DFT results

r2SCAN run on RbCdHfF7 (space group Cmcm) finished: volume of the unit cell = 640.4 Å³, number of formula units Z = 4